DFT results

compound  symmetry  theory  result
2H-WS2  P63/mmc  rVV10  conventional cell volume 111.6 Å³; number of atoms in the cell 6; volume per atom 18.60 Å³
Xe (xenon)  P63/mmc, #194  r²SCAN+D4  conventional cell volume (2 atoms) 124.1 Å³
CrNiRh  Ama2, #40  DFT (r2SCAN)  volume of the unit cell (Z = 4) 148.7 Å³
WGeSi  I4mm  SevenNet-l3i5 (machine-learned potential)  cell volume V (6 atoms) 86.98 Å³
Mg2SnS4  I-4, #82  DFT (r2SCAN)  cell volume (Z = 2) 347.5 Å³
Rb2FeO4 (rubidium ferrate(VI))  Cmcm, #63  PET-OMat-S (machine-learned potential)  unit cell volume (Z = 4) 586.7 Å³
TaNbIr2  P4/mmm  MACE-MPA-0 (machine-learned potential)  volume of the conventional unit cell 64.78 Å³; number of formula units Z 1
Ra2ZrO4  I4/mmm, #139  r²SCAN+rVV10  volume of the conventional unit cell (14 atoms) 247.4 Å³
HfNiBi  Pmma, #51  r²SCAN+rVV10  conventional cell volume 130.8 Å³; number of formula units Z 2; volume per atom 21.80 Å³
LaAg5  F-43m, #216  DFT (r2SCAN)  unit cell volume 491.0 Å³; number of atoms in the cell 24
La3GaO  P4/mmm, #123  hybrid DFT (HSE06)  unit cell volume (5 atoms) 123.1 Å³; volume per atom 24.63 Å³
HfAl4NbC6  C2/m, #12  MACE-MPA-0 (machine-learned potential)  unit cell volume 260.4 Å³; number of formula units Z 2; volume per atom 10.85 Å³